With r2SCAN+rVV10, we obtain for glassy titanium niobium aluminum lanthanum oxide (Ti0.58Nb0.19Al0.14La0.09O1.98) (remark: a learned potential made the glass) an average Born effective charge of Al of 3.40 e, an average Born effective charge of La of 4.54 e, an average Born effective charge of Nb of 6.00 e, an average Born effective charge of O of -2.52 e and an average Born effective charge of Ti of 5.08 e.

With r2SCAN+rVV10, we obtain for glassy Hf-Ti-O (cation ratio Hf:Ti = 71:29) (remark: a learned potential made the glass) an average Born effective charge of Hf of 5.13 e, an average Born effective charge of O of -2.51 e and an average Born effective charge of Ti of 4.79 e.

With r2SCAN+rVV10, we obtain for amorphous La38Nb34Hf28 oxide (remark: a learned potential made the glass) an average Born effective charge of Hf of 4.92 e, an average Born effective charge of La of 4.37 e, an average Born effective charge of Nb of 5.68 e and an average Born effective charge of O of -2.50 e.

With r2SCAN+rVV10, we obtain for amorphous La76Sc24 oxide (remark: a learned potential made the glass) an average Born effective charge of La of 4.09 e, an average Born effective charge of O of -2.64 e and an average Born effective charge of Sc of 3.58 e.

With r2SCAN+rVV10, we obtain for glassy zinc magnesium aluminum oxide (Zn0.54Mg0.27Al0.19O1.095) (remark: a learned potential made the glass) an average Born effective charge of Al of 2.61 e, an average Born effective charge of Mg of 1.99 e, an average Born effective charge of O of -1.93 e and an average Born effective charge of Zn of 2.00 e.

Calculations on glassy Te-Se-Ge (40 at.% Se and 15 at.% Ge, balance Te) with r2SCAN+rVV10 (remark: a learned potential made the glass) yield an average Born effective charge of Ge of 2.56 e, an average Born effective charge of Se of -1.42 e and an average Born effective charge of Te of 0.41 e.

Calculations on glassy SiAlBON (30.4 at.% Si, 6.5 at.% Al, 3.6 at.% B, 26.8 at.% O and 32.7 at.% N) with r2SCAN+rVV10 (remark: a learned potential made the glass) yield an average Born effective charge of Al of 2.77 e, an average Born effective charge of B of 2.12 e, an average Born effective charge of N of -2.21 e, an average Born effective charge of O of -1.89 e and an average Born effective charge of Si of 3.21 e.

With r2SCAN+rVV10, we obtain for glassy MgO-Al2O3-B2O3-SiO2 (22.4 mol% Al2O3, 10.5 mol% SiO2 and 9.2 mol% B2O3, balance MgO) (remark: a learned potential made the glass) an average Born effective charge of Al of 2.64 e, an average Born effective charge of B of 2.10 e, an average Born effective charge of Mg of 2.01 e, an average Born effective charge of O of -1.76 e and an average Born effective charge of Si of 3.01 e.

Calculations on glassy SiAlON (27.7 at.% Si, 9.2 at.% Al, 50.4 at.% O and 12.6 at.% N) with r2SCAN+rVV10 (remark: a learned potential made the glass) yield an average Born effective charge of Al of 2.67 e, an average Born effective charge of N of -2.02 e, an average Born effective charge of O of -1.71 e and an average Born effective charge of Si of 3.14 e.

Calculations on amorphous Ga37Mg29In28Sn6 oxide with r2SCAN+rVV10 (remark: a learned potential made the glass) yield an average Born effective charge of Ga of 2.89 e, an average Born effective charge of In of 3.15 e, an average Born effective charge of Mg of 2.07 e, an average Born effective charge of O of -2.01 e and an average Born effective charge of Sn of 3.92 e.

With r2SCAN+rVV10, we obtain for amorphous Zr62Hf38 oxynitride with 38% N (remark: a learned potential made the glass) an average Born effective charge of Hf of 4.93 e, an average Born effective charge of N of -3.35 e, an average Born effective charge of O of -2.76 e and an average Born effective charge of Zr of 5.09 e.

With r2SCAN+rVV10, we obtain for amorphous In48Zn26Zr26 oxide (remark: a learned potential made the glass) an average Born effective charge of In of 3.28 e, an average Born effective charge of O of -2.29 e, an average Born effective charge of Zn of 2.16 e and an average Born effective charge of Zr of 4.95 e.

With r2SCAN+rVV10, we obtain for amorphous Zr43Ta34Hf23 oxide (remark: a learned potential made the glass) an average Born effective charge of Hf of 5.10 e, an average Born effective charge of O of -2.53 e, an average Born effective charge of Ta of 5.94 e and an average Born effective charge of Zr of 5.30 e.

With r2SCAN+rVV10, we obtain for glassy hafnium yttrium tantalum lanthanum oxide (Hf0.4Y0.28Ta0.27La0.05O1.97) (remark: a learned potential made the glass) an average Born effective charge of Hf of 4.99 e, an average Born effective charge of La of 4.35 e, an average Born effective charge of O of -2.46 e, an average Born effective charge of Ta of 5.67 e and an average Born effective charge of Y of 3.96 e.

With r2SCAN+rVV10, we obtain for glassy aluminum silicon oxide (Al0.67Si0.33O1.665) (remark: a learned potential made the glass) an average Born effective charge of Al of 2.76 e, an average Born effective charge of O of -1.73 e and an average Born effective charge of Si of 3.13 e.

Calculations on amorphous In42Si30Mg14Zn14 oxide with r2SCAN+rVV10 (remark: a learned potential made the glass) yield an average Born effective charge of In of 3.16 e, an average Born effective charge of Mg of 2.07 e, an average Born effective charge of O of -1.90 e, an average Born effective charge of Si of 3.19 e and an average Born effective charge of Zn of 2.11 e.

Calculations on glassy ITZO (Zn:In:Sn = 41:38:21) with r2SCAN+rVV10 (remark: a learned potential made the glass) yield an average Born effective charge of In of 3.26 e, an average Born effective charge of O of -2.12 e, an average Born effective charge of Sn of 3.99 e and an average Born effective charge of Zn of 2.18 e.

With r2SCAN+rVV10, we obtain for glassy aluminum silicon lithium strontium oxide (Al0.53Si0.28Li0.11Sr0.08O1.49) (remark: a learned potential made the glass) an average Born effective charge of Al of 2.65 e, an average Born effective charge of Li of 1.08 e, an average Born effective charge of O of -1.73 e, an average Born effective charge of Si of 3.08 e and an average Born effective charge of Sr of 2.44 e.

Calculations on glassy Se-Ge-Ga (28 at.% Ge and 19 at.% Ga, balance Se) with r2SCAN+rVV10 (remark: a learned potential made the glass) yield an average Born effective charge of Ga of 2.52 e, an average Born effective charge of Ge of 1.93 e and an average Born effective charge of Se of -1.94 e.

Calculations on glassy tantalum lanthanum oxide (Ta0.76La0.24O2.26) with r2SCAN+rVV10 (remark: a learned potential made the glass) yield an average Born effective charge of La of 4.45 e, an average Born effective charge of O of -2.48 e and an average Born effective charge of Ta of 5.97 e.

Calculations on glassy zirconium barium oxide (Zr0.6Ba0.4O1.6) with r2SCAN+rVV10 (remark: a learned potential made the glass) yield an average Born effective charge of Ba of 2.78 e, an average Born effective charge of O of -2.45 e and an average Born effective charge of Zr of 4.68 e.

With r2SCAN+rVV10, we obtain for glassy aluminum silicon oxide (Al0.53Si0.47O1.735) (remark: a learned potential made the glass) an average Born effective charge of Al of 2.73 e, an average Born effective charge of O of -1.70 e and an average Born effective charge of Si of 3.18 e.

With r2SCAN+rVV10, we obtain for amorphous Si50Ti25La16Sr9 oxide (remark: a learned potential made the glass) an average Born effective charge of La of 4.07 e, an average Born effective charge of O of -1.97 e, an average Born effective charge of Si of 3.42 e, an average Born effective charge of Sr of 2.60 e and an average Born effective charge of Ti of 4.11 e.

With r2SCAN+rVV10, we obtain for glassy hafnium niobium oxide (Hf0.66Nb0.34O2.17) (remark: a learned potential made the glass) an average Born effective charge of Hf of 5.21 e, an average Born effective charge of Nb of 5.80 e and an average Born effective charge of O of -2.48 e.